First-principles data

compound & space group & system & method & Seebeck coefficient at 900 K (doping 1e+18 per cm³) [μV/K] & Seebeck coefficient at 900 K (doping 1e+19 per cm³) [μV/K] & Seebeck coefficient at 900 K (doping 1e+20 per cm³) [μV/K] & Seebeck coefficient at 900 K (doping 1e+21 per cm³) [μV/K] \\
\hline
Bi3In5S12 & C2/m & electrons & HSE06 with spin–orbit coupling & -667 & -469 & -273 & -97 \\